With r²SCAN, we obtain for FeIr4Zn2Ge (space group P4/mmm) an electronic density of states at the Fermi level N(E_F) of 0.17 per eV per atom.